Computed values

According to r2SCAN with HSE06 band edges, N on O's site in MgTeO4 [P2/c] (site 4g at 0.28 0.4 0.07) (remark: further charges may be stable) has a photoluminescence linewidth at 300 K for recombination of a valence-band hole with the defect in charge state -1 of 0.66 eV. According to HSE06, the point defect Ga_{Ge} in alpha-Ga4GeO8 (remark: further charges may be stable) has a PL FWHM (300 K, electron capture, initial charge 0) of 0.71 eV. According to r2SCAN with HSE06 band edges, the point defect P_{i} in MgSnP2 [I-42d, No. 122] (remark: further charges may be stable) has a photoluminescence linewidth at 300 K for recombination of a valence-band hole with the defect in charge state -1 of 0.30 eV. According to r2SCAN with HSE06 band edges, the point defect N_{O} in Sm(SeO3)Cl [Pnma, No. 62] (Wyckoff position 8d at (0.14, 0.58, 0.07)) has a PL FWHM (300 K, electron capture, initial charge 0) of 0.64 eV. According to r2SCAN with HSE06 band edges, the point defect Sn_{Bi} in BiGaTeO6 [P312, No. 149] (remark: further charges may be stable) has a photoluminescence linewidth at 300 K for recombination of a valence-band hole with the defect in charge state -1 of 0.57 eV. At the r2SCAN with HSE06 band edges level, the point defect Pt_{Zn} in La2ZnPtO6 [P2_1/c, No. 14] (remark: further charges may be stable) shows a photoluminescence linewidth at 300 K for recombination of a valence-band hole with the defect in charge state +1 of 0.48 eV. According to r2SCAN with HSE06 band edges, the point defect Mg_{Sc} in perovskite lanthanum scandate has a PL FWHM (300 K, electron capture, initial charge 0) of 0.62 eV. At the r2SCAN+rVV10 with HSE06 band edges level, Sn on Bi's site in La4Bi2S9 [Pnma] (site 4c at 0.43 0.25 0.44) shows a PL FWHM (300 K, electron capture, initial charge 0) of 0.32 eV. At the r2SCAN with HSE06 band edges level, the point defect Nd_{Sr} in tristrontium tungstate (Sr3WO6) [R-3, No. 148] (remark: further charges may be stable) shows a photoluminescence linewidth at 300 K for recombination of a valence-band hole with the defect in charge state 0 of 0.67 eV. According to r2SCAN with HSE06 band edges, N on O's site in BaSr2GaO4F [I4/mcm] has a PL FWHM (300 K, electron capture, initial charge 0) of 0.60 eV. At the r2SCAN+rVV10 with HSE06 band edges level, the point defect Sb_{i} in ScSbSe3 [P2_1/m, No. 11] (remark: further charges may be stable) shows a PL FWHM (300 K, electron capture, initial charge +3) of 0.21 eV. According to r2SCAN with HSE06 band edges, the point defect V_{Pt} in Sr3MgPtO6 [R-3c, No. 167] has a PL FWHM (300 K, electron capture, initial charge -3) of 0.57 eV. According to r2SCAN+rVV10 with HSE06 band edges, the point defect V_{S} in SrLaAgSe2S [Cmcm, No. 63] (remark: further charges may be stable) has a PL FWHM (300 K, electron capture, initial charge +2) of 0.38 eV. At the r2SCAN with HSE06 band edges level, the point defect Mg_{In} in indium tellurate (In2TeO6) [P321, No. 150] (3f position, fractional coordinates 0.71, 0, 0.5) (remark: further charges may be stable) shows a PL FWHM (300 K, electron capture, initial charge 0) of 0.65 eV. According to r2SCAN with HSE06 band edges, Ba vacancy in Ba3Zr2O7 [I4/mmm] (site 4e at 0 0 0.19) has a PL FWHM (300 K, electron capture, initial charge -1) of 0.69 eV. At the r2SCAN with HSE06 band edges level, the point defect F_{O} in BaAl2O(BO3)2 [R32, No. 155] (at (0, 0, 0.5) on the 3b Wyckoff position) shows a photoluminescence linewidth at 300 K for recombination of a valence-band hole with the defect in charge state -1 of 0.89 eV. At the r2SCAN with HSE06 band edges level, Mn on Ge's site in BeCdGe2P4 [I-4] (site 2d at 0 0.5 0.75) shows a photoluminescence linewidth at 300 K for recombination of a valence-band hole with the defect in charge state -1 of 0.20 eV. According to r2SCAN with HSE06 band edges, the point defect Mg_{Ga} in spinel zinc gallate (remark: further charges may be stable) has a PL FWHM (300 K, electron capture, initial charge 0) of 0.63 eV. At the r2SCAN with HSE06 band edges level, the point defect Mg_{i} in Mg3MoN4 [Pmn2_1, No. 31] (remark: further charges may be stable) shows a photoluminescence linewidth at 300 K for recombination of a valence-band hole with the defect in charge state +1 of 0.53 eV. At the r2SCAN with HSE06 band edges level, O vacancy in AuAsO4 [C2/c] (site 8f at 0.18 0.09 0.78) (remark: further charges may be stable) shows a photoluminescence linewidth at 300 K for recombination of a valence-band hole with the defect in charge state -1 of 0.49 eV. According to r2SCAN with HSE06 band edges, the point defect Br_{O} in Y3O4Br [Cmcm, No. 63] (4c position, (x, y, z) = (0, 0.57, 0.25)) (remark: further charges may be stable) has a photoluminescence linewidth at 300 K for recombination of a valence-band hole with the defect in charge state 0 of 0.65 eV. At the r2SCAN+rVV10 with HSE06 band edges level, the point defect Nd_{Ba} in Ba3SnTeS4 [Cmcm, No. 63] (4c position, (x, y, z) = (0, 0.05, 0.25)) shows a photoluminescence linewidth at 300 K for recombination of a valence-band hole with the defect in charge state -1 of 0.47 eV. According to r2SCAN with HSE06 band edges, the point defect Se_{i} in MgZn2Se3 [Cc, No. 9] (remark: further charges may be stable) has a PL FWHM (300 K, electron capture, initial charge +1) of 0.30 eV. According to r2SCAN with HSE06 band edges, Ca on Ti's site in Ca3Ti2O7 [Cmc21] has a PL FWHM (300 K, electron capture, initial charge -1) of 0.61 eV. At the r2SCAN with HSE06 band edges level, the point defect N_{S} in strontium disulfide (SrS2) [I4/mcm, No. 140] shows a PL FWHM (300 K, electron capture, initial charge 0) of 0.47 eV. At the r2SCAN with HSE06 band edges level, Co on Mg's site in CaMg2N2 [P-3m1] shows a PL FWHM (300 K, electron capture, initial charge +1) of 0.61 eV. According to r2SCAN+rVV10 with HSE06 band edges, Mg on In's site in In2Se2S [C2/m] (site 4i at 0.34 0 -0.0) (remark: further charges may be stable; The perfect crystal gains by a distortion that a defect or a carrier set off in another calculation, so it is probably unstable at 0 K, and these numbers are for the undistorted form) has a PL FWHM (300 K, electron capture, initial charge 0) of 0.36 eV. According to r2SCAN with HSE06 band edges, Zn vacancy in Zn3(AsO4)2 [P21/c] (site 4e at 0.02 0.14 0.61) has a PL FWHM (300 K, electron capture, initial charge -1) of 0.77 eV. According to r2SCAN with HSE06 band edges, the point defect V_{As} in chalcopyrite GaAs0.5P0.5 (remark: further charges may be stable) has a PL FWHM (300 K, electron capture, initial charge +1) of 0.33 eV. According to r2SCAN with HSE06 band edges, S vacancy in defect chalcopyrite ZnGa2S4 [I-4] (remark: further charges may be stable) has a PL FWHM (300 K, electron capture, initial charge +2) of 0.56 eV. According to r2SCAN with HSE06 band edges, the point defect Co_{Li} in Li5TaO5 [C2/m, No. 12] (4i site at (0.29, 0, 0.15)) has a PL FWHM (300 K, electron capture, initial charge +2) of 0.76 eV. At the r2SCAN with HSE06 band edges level, the point defect Zn_{Se} in ordered Mg0.25Zn0.75Se [P-43m, No. 215] shows a photoluminescence linewidth at 300 K for recombination of a valence-band hole with the defect in charge state +1 of 0.42 eV.